Cu₂LiGe (Fm3̄m) | r²SCAN | unit-cell volume: 198.6 Å³ | number of formula units Z: 4
Bi₃Sc₄Te (Cmmm) | GGA-PBEsol | volume of the conventional unit cell (16 atoms): 412.0 Å³ | volume per atom: 25.75 Å³
β-ZrSi (Cmcm) | r²SCAN | cell volume V: 141.0 Å³ | number of atoms in the cell: 8
ZnCu₃ (P6̄m2) | optB88-vdW | conventional cell volume (4 atoms): 48.82 Å³